Calculated properties

Crystal & Symmetry & Theory & Remark & Enthalpy of mixing ΔH_mix from the Fm-3m end members Ba6ZrS8 and Ba6ZrSe8 [meV per atom] \\
\hline
Ba6ZrSe5S3 & Fmm2 & revTPSS & doubtful: it includes the strain energy of another functional's geometry & 9.231 \\